First-principles data

rocksalt PbSe, electron carriers by PBEsol on HSE06 bands+SOC (remark: The mobility isn't shown to be converged with the carriers' mesh of wavevectors; HSE06's gap is hardly wider than PBEsol's, or is narrower, as it can be where PBEsol inverts the bands. The scattering would then be that of the wrong states, so the values are doubtful) => carrier drift mobility (300 K) 1600 cm² V⁻¹ s⁻¹, 300 K thermoelectric weighted mobility (μ_W) 190 cm² V⁻¹ s⁻¹, diffusion coefficient D at 300 K 41 cm²/s, τ_m(300 K) 83 fs, conductivity mass (300 K) 0.092 m_e, DOS effective mass including valley degeneracy at 300 K 0.25 m_e
cassiterite (SnO₂), holes by PBEsol on HSE06 bands => carrier drift mobility (300 K) 20 cm² V⁻¹ s⁻¹, 300 K thermoelectric weighted mobility (μ_W) 36 cm² V⁻¹ s⁻¹, diffusion coefficient D at 300 K 0.52 cm²/s, τ_m(300 K) 18 fs, acoustic-mode share of the electrical resistance to the nearest 5 per cent 5, conductivity mass (300 K) 1.6 m_e